Mg11BeSi12SbAs23 (space group P1) | r²SCANh | total magnetic moment per formula unit 0.00 μB
Ag6BiO8(CO3) (space group R3m) | r²SCAN+rVV10 (remark: the magnetic order is undecided) | total spin moment per formula unit 0.63 μB
Bi(C2O4)(OH) (space group Pnma) | DFT-HSE06 | total spin moment 0.00 μB per formula unit
TaTe5 (space group Cmcm) | DFT-PBE | net moment 0.00 μB/formula unit
Zr3BN5 (space group Pnma) | DFT-r2SCAN | total spin moment per formula unit 0.00 μB
BaZr(BO3)2 (space group P21/m) | DFT-r2SCAN | total spin moment 0.00 μB/formula unit
CaNi2Si (space group Cmcm) | DFT-r2SCAN | net magnetic moment 0.00 μB per formula unit
AcOI (space group P4/nmm) | r²SCAN+rVV10 | magnetic moment 0.00 μB per formula unit
hexagonal MgB2 | r²SCAN+rVV10 | total magnetic moment 0.00 μB per formula unit
ThCl2 (space group P-3m1) | r²SCAN+rVV10 | magnetic moment per formula unit 0.00 μB
TbAlB4 (space group Cmmm) | DFT-r2SCAN (remark: 4f moments left out) | magnetic moment per formula unit 0.00 μB
Sr3Fe2RhO9 (space group P4/mmm) | r²SCAN+U | net magnetic moment 10.02 μB per formula unit
Ti2AgAl (space group P4/mmm) | optB86b-vdW | magnetic moment 0.00 μB/formula unit
Ca2AsH (space group P4/nmm) | DFT-HSE06 | magnetic moment 0.00 μB/formula unit
CsTmO2 (space group P63/mmc) | DFT-r2SCAN (remark: 4f moments left out) | magnetic moment 0.00 μB/formula unit
kieserite (MgSO4·H2O) | r²SCAN+rVV10 | total magnetic moment 0.00 μB per formula unit
Pt4Br5F11 (space group P1) | r²SCAN+rVV10 | net magnetic moment 0.00 μB/formula unit
In6WO12 (space group R-3) | r²SCAN+rVV10 | magnetic moment per formula unit 0.00 μB
Hf3Sn5S12 (space group R-3m) | r²SCAN+rVV10 | magnetic moment 0.00 μB/formula unit
LaCoSn2 (space group Cmcm) | DFT-r2SCAN | net magnetic moment 0.00 μB per formula unit
Nd2Ni2GeSi (space group P-6m2) | DFT-r2SCAN (remark: another spin order may be lower) | total magnetic moment per formula unit 6.66 μB
KFeBO3 (space group P212121) | PBE+U | magnetic moment per formula unit 0.00 μB
GaSiAsSe (space group P-6m2) | HSE06+D3 | net magnetic moment 0.00 μB per formula unit
TaMnSi (space group P-62m) | DFT-r2SCAN | net moment 0.00 μB/formula unit